When the Hf-Zr-Pd-Zn compound Hf$_2$ZrPd$_3$Zn$_6$ (Imm2, No. 44) is calculated with PBEsol, the lowest optical phonon at the zone centre (negative if imaginary) is 20.90 cm⁻¹. When the Ti-Au-In compound TiAuIn$_2$ (P4/mmm, No. 123) is calculated with HSE06, the lowest optical phonon at the zone centre (negative if imaginary) is 57.01 cm⁻¹. We ran PBEsol on lanthanum copper oxytelluride (P4/nmm, No. 129) and found that its lowest optical phonon at the zone centre (negative if imaginary) is 25.16 cm⁻¹. We ran BEEF-vdW on ordered Cs$_{0.25}$Rb$_{0.25}$K$_{0.5}$CdAs (C2/m, No. 12) (+2.4% [001] uniaxial strain) and found that its lowest optical phonon at the zone centre (negative if imaginary) is 34.42 cm⁻¹. When In2Al3P2Sb3 (R3m) (at 1 GPa) is calculated with r2SCAN, the lowest optical phonon at the zone centre (negative if imaginary) is 30.58 cm⁻¹. When MgInGa$_4$S$_8$ (magnesium indium gallium sulfide) (F$\bar{4}$3m, No. 216) (-1% [111] uniaxial strain) is calculated with CHGNet 0.3.0 (machine-learned potential), the lowest optical phonon at the zone centre (negative if imaginary) is -29.30 cm⁻¹. We ran HSE06 on Cd$_2$LaS$_3$ (cadmium lanthanum sulfide) (P$\bar{3}$m1, No. 164) and found that its lowest optical phonon at the zone centre (negative if imaginary) is 54.32 cm⁻¹. When ordered In$_{0.5}$Ga$_{0.5}$As$_{0.25}$Sb$_{0.75}$ (Pmm2, No. 25) (+1% biaxial strain parallel to (100)) is calculated with SG4, the lowest optical phonon at the zone centre (negative if imaginary) is 35.48 cm⁻¹. When TaCoCu4 (F-43m) (on the lattice of TaIrCu4) is calculated with PBEsol, the lowest optical phonon at the zone centre (negative if imaginary) is 75.50 cm⁻¹. When β-bismuth tetratitanate is calculated with PBEsol, the lowest optical phonon at the zone centre (negative if imaginary) is -25.64 cm⁻¹. We ran PBEsol on the Ag-Ga-Al compound AgGaAl$_5$ (P4/mmm, No. 123) and found that its lowest optical phonon at the zone centre (negative if imaginary) is 75.17 cm⁻¹, its resistivity from phonons at 300 K (in the basal plane) is 8.302 μΩ cm, its resistivity from phonons at 300 K (along c) is 12.00 μΩ cm, its electron-phonon coupling constant λ is 0.745 and its electrons' mean free path at 300 K is 8.072 nm. When dizirconium silicide (I4/mcm, No. 140) (-0.8% biaxial strain parallel to (001)) is calculated with PBEsol, the lowest optical phonon at the zone centre (negative if imaginary) is 148.9 cm⁻¹. When NbWO$_4$ (niobium tungsten oxide) (Cmmm, No. 65) is calculated with PBEsol, the lowest optical phonon at the zone centre (negative if imaginary) is 127.3 cm⁻¹. When K$_2$Li$_4$BiSb (potassium lithium bismuth antimonide) (Pmm2, No. 25) is calculated with PBEsol, the lowest optical phonon at the zone centre (negative if imaginary) is 63.73 cm⁻¹. We ran MACE-MPA-0 (machine-learned potential) on NbPd$_3$Ge$_2$ (niobium palladium germanide) (P6$_3$/mmc, No. 194) and found that its lowest optical phonon at the zone centre (negative if imaginary) is 46.18 cm⁻¹. When Nb2ZnC (P63/mmc) (-1% biaxial strain in the (10-10) plane) is calculated with PBEsol, the lowest optical phonon at the zone centre (negative if imaginary) is 70.85 cm⁻¹.